| formula | space group | method | remark | result |
|---|---|---|---|---|
| monoclinic Au₅In₆ | C2/m | r²SCAN | - | interband ε2 (0.5 eV) 162; interband ε2 (0.75 eV) 101; interband ε2 (1 eV) 53; interband ε2 (1.25 eV) 38; interband ε2 (1.5 eV) 27; interband ε2 (2 eV) 17 |
| orthorhombic Ba₂CaAs₂ | Cmc2₁ | MS1 | doubtful: it includes the strain energy of another functional's geometry | formation energy -1.23 eV/atom |